Simulation summary

According to HSE12s, MgBeSn2As4 (I-4) has a cell volume V (16 atoms) of 394.8 Å³.

At the PBEsol level, K2CdBrCl3 (Cm) shows a cell volume V of 398.6 Å³ and a number of formula units Z of 2.

At the r²SCAN level, Cd2InPN4 (Pmn2_1) shows a cell volume V (16 atoms) of 214.4 Å³.

According to PBEsol, CaHfIrZn (F-43m) has a cell volume V (16 atoms) of 292.7 Å³ and a volume per atom of 18.29 Å³.

According to r²SCAN, Zn2PbSnS4 (P2/m) has a cell volume V of 164.9 Å³ and a number of atoms in the cell of 8.

According to PBEsol, CaAsP2 (C2/m) has a cell volume V of 324.4 Å³ and a number of formula units Z of 4.

According to HSE06, NaBrF6 (R-3m) has a cell volume V (hexagonal axes, Z = 3) of 337.2 Å³ and a volume per atom of 14.05 Å³.

According to LDA, Bi3As5Te6 (Pm) has a cell volume V (Z = 1) of 391.6 Å³.